DFT results

NiAlCrO4 (P4_122) | r2SCAN+U | average linear thermal expansion coefficient at room temperature from r2SCAN+U in the full quasi-harmonic approximation: 4.9 ppm/°C | degree of cancellation of the positive thermal expansivity contribution by negative-γ phonon modes at room temperature (Hubbard-corrected r2SCAN): 0.0 %